Computed values

Q: What does DFT (r2SCAN) give for Au2Ge4Sr3 (No. 12)?
A: The bulk modulus is 59 GPa.